compound, symmetry, case, functional, remark, "average lattice thermal conductivity of the isotopically pure crystal at 300 K (BTE, r2SCAN+U) [W/m·K]", "a-axis lattice thermal conductivity κ_lat at 300 K (r2SCAN+U, phonon BTE) [W/m·K]", "κph ∥ c (300 K, BTE, r2SCAN with Hubbard U) [W/m·K]"
monoclinic magnesium vanadium oxide (Mg₄VO₅), C2/m, temperature: 300, r²SCAN+U, without scattering by spins, 30.30, 27.54, 25.71